Computed values

Compound & Symmetry & Theory & Formation energy [eV/atom] \\
\hline
CsFeP2O7 & P21/c & r²SCAN+U & -2.4 \\